DFT results

1. InVO2(SeO3)2 (space group Pm): DFT (r2SCAN) maximum electronic contribution to the Pockels coefficient 2.77 pm/V